DFT results

With r²SCAN+rVV10, we obtain for rock-salt HgTe (space group #225) a volume of the unit cell (8 atoms) of 221.2 Å³. Calculations on Sr2PtZn (space group P4/mmm) with rSCAN yield a conventional cell volume (4 atoms) of 107.3 Å³ and a volume per atom of 26.83 Å³. With r²SCAN+rVV10, we obtain for FeCuAsI (space group P21/c) a conventional cell volume (Z = 20) of 1665 Å³ and a volume per atom of 20.81 Å³. Calculations on Ba4 Nb14 O23 (space group #65) with r2SCAN meta-GGA yield a unit cell volume of 1079 Å³, a number of atoms in the cell of 82 and a volume per atom of 13.16 Å³. Calculations on Ba1 Ca1 Fe1 O6 Sr1 (space group #216) with DFT (PBEsol) yield a conventional cell volume of 528.8 Å³, a number of atoms in the cell of 40 and a volume per atom of 13.22 Å³. With PET-OMat (a learned potential that was trained on PBE), at its own relaxed structure and not DFT's, we obtain for stibnite Sb2S3 a unit cell volume of 525.6 Å³ and a number of atoms in the cell of 20. With r2SCAN meta-GGA, we obtain for Pb1 Pt2 Si1 Ti2 (space group #160) a volume of the conventional unit cell (hexagonal axes) of 338.9 Å³ and a number of formula units Z of 3. Calculations on Cu4 O4 V1 (space group #15) with r²SCAN+U yield a unit cell volume (72 atoms) of 823.7 Å³ and a volume per atom of 11.44 Å³. With r2SCAN meta-GGA, we obtain for WMoN (space group Pbcm) a cell volume of 143.9 Å³ and a number of formula units Z of 4. Calculations on Ba2 Gd1 O6 W1 (space group #225) with r2SCAN meta-GGA yield a unit cell volume of 606.8 Å³, a number of formula units Z of 4 and a volume per atom of 15.17 Å³. Calculations on Cl4 F7 Mg2 Rb3 (space group #139) with r²SCAN+rVV10 yield a unit cell volume (32 atoms) of 613.8 Å³. Calculations on TbScO3 (space group Pnma) with r²SCAN0 yield a unit-cell volume (Z = 4) of 243.4 Å³.